Computed values

Task: estimate the DFT (PBE) result for tetragonal BaAu<sub>3</sub>Ge (space group I4mm).
Answer: unit cell volume 241.2 Å³ and number of formula units Z 2